{"compound": "Ti₄N₅", "space_group": "I4/m, #87", "method": "r²SCAN", "conventional cell volume (18 atoms) [Å³]": 183.1}